formula; space group; theory; formation energy per atom [eV per atom]
ZrSi₂O₆; C2/m, #12; OFR2; -2.93
La5InGa2; I4/mcm; r2SCAN meta-GGA; -0.55
Sc₁₆ZrGe₁₅O₅₆; R-3m, #166; r2SCAN meta-GGA; -2.81
GeSi₄C₄Sn; I-4, #82; PET-OMAD-S (machine-learned potential); 0.15